Computed values

Compound & Symmetry & System & Theory & Remark & Result \\
\hline
trigonal RbNiRhBr6 & P312, No. 149 & - & r2SCAN+U+rVV10 & - & energy above hull 52 meV/atom; density 4.31 g/cm³ \\
Hf$_{2}$CoIr & P4/mmm, #123 & - & r2SCAN & - & mean Bader charge (Hf) 1.57 e; mean Bader charge (Co) -1.24 e; mean Bader charge (Ir) -1.89 e \\
MgRh4Zn2Sn & R-3m & - & r2SCAN & - & colour CIELAB (L*) 78; colour CIELAB (a*) -1; colour CIELAB (b*) 1; colour CIELAB (C*) 1 \\
TiV2MoO10 & P4 & neutral O vacancy (next to 1 Mo and 1 V), 28-atom cell & TM & doubtful: differences from other cells or methods may come from unequal k-meshes, smearings or other settings & largest spin moment on one atom 0.809 μB \\
In$_{2}$WO$_{6}$ & P4$_{2}$/mnm, #136 & electrons & HSE06 + spin-orbit coupling & - & Seebeck coefficient at 600 K (doping 1e+18 per cm³) -537 μV/K; Seebeck coefficient at 600 K (doping 1e+19 per cm³) -340 μV/K; Seebeck coefficient at 600 K (doping 1e+20 per cm³) -160 μV/K; Seebeck coefficient at 600 K (doping 1e+21 per cm³) -52 μV/K \\
Y$_{2}$Co$_{2}$Cu & C2/c, #15 & - & r2SCAN & - & field gradient Vzz (Cu) -4.95 ×10²¹ V/m²; field gradient's asymmetry (Cu) 0.53; quadrupole coupling size (Cu) 26.3 MHz; highest NQR line (Cu) 13.8 MHz \\
CTe$_{2}$ & Pbcn, #60 & - & rVV10 & - & hole mass (harmonic mean over directions) 0.299 m_e \\
antiperovskite Mn3NiN & Pm-3m & - & r2SCAN & - & shear modulus 85.3 GPa; Young's modulus 212 GPa; Poisson ratio 0.24; density 6.75 g/cm³; hydrostatic bulk modulus 137 GPa; universal anisotropy index 0.27 \\
ScAgZn$_{4}$ & P6/mmm, #191 & - & r2SCAN & - & absorption of a small sphere in water (400 to 700 nm) 18 μm²/μm³; absorption of a small sphere in water (700 to 1350 nm) 4.6 μm²/μm³ \\
Ag$_{3}$SbTe$_{3}$ & R-3, #148 & - & r2SCAN+rVV10 & - & vibrational free energy (50 K) 13 meV/atom; vibrational free energy (100 K) 4 meV/atom; vibrational free energy (200 K) -31 meV/atom; vibrational free energy (298 K) -78 meV/atom; vibrational free energy (600 K) -267 meV/atom; vibrational free energy (1000 K) -577 meV/atom \\
sellaite (MgF$_{2}$) & - & O replacing F (OF) & r2SCAN with HSE06 band edges & - & unpaired electrons (charge +3) 0.00; unpaired electrons (charge +2) 1; unpaired electrons (charge 0) 1; unpaired electrons (charge -1) 0.00 \\
(10-1) TaVO$_{4}$ surface & P2$_{1}$/c, #14 & top layer 2 O, then TaV & r2SCAN+U & - & outer atoms move out from slab middle (O) 0.07 Å \\